| crystal | symmetry | method | result |
|---|---|---|---|
| TiAg4Al | Cmmm | MACE-MPA-0 (machine-learned potential) | unit cell volume 204.9 Å³; number of atoms in the cell 12; volume per atom 17.07 Å³ |
| Sr$_2$PtH$_6$ | Fm$\bar{3}$m, cubic | r2SCAN | unit cell volume 449.3 Å³; number of atoms in the cell 36; volume per atom 12.48 Å³ |
| ZrSiO$_4$ (zirconium silicate) | R$\bar{3}$m, rhombohedral | r2SCAN | unit cell volume (hexagonal axes) 169.6 Å³; number of formula units Z 3; volume per atom 9.424 Å³ |
| TiTaO4 | I41md | r²SCAN+U | unit cell volume (24 atoms) 274.3 Å³ |
| orthorhombic WMoCu₅Ir | #38 | r2SCAN | unit cell volume (Z = 2) 209.4 Å³ |
| Ir$_5$Ge$_7$ | I4mm, tetragonal | r2SCAN | unit cell volume (24 atoms) 395.5 Å³; volume per atom 16.48 Å³ |
| body-centered cubic potassium | - | r2SCAN | unit cell volume (2 atoms) 153.0 Å³; volume per atom 76.52 Å³ |
| SnPb5Te6 | P-31m | LDA | unit cell volume (12 atoms) 388.4 Å³; volume per atom 32.37 Å³ |
| La2Pd4Zn3In | P-4m2 | r2SCAN | unit cell volume (Z = 1) 200.8 Å³; volume per atom 20.08 Å³ |
| ZrCoAl$_5$ | P4/mmm, tetragonal | r2SCAN | unit cell volume (Z = 1) 111.6 Å³ |
| CoPt$_2$Pd$_5$ | I4/mmm, tetragonal | EAM (force field) | unit cell volume 229.0 Å³; number of formula units Z 2 |
| HfTiCSi | Pmc21 | PET-MAD-S 1.6 (machine-learned potential) | unit cell volume 104.6 Å³; number of formula units Z 2 |